According to DFT-PBEsol, PdHf₂H₂ (space group I4/mmm, tetragonal) has a magnetic moment of 0.00 μB per formula unit.
At the DFT-r2SCAN level, Y4AuAl12 (space group Im-3m) shows a magnetic moment of 0.00 μB per formula unit.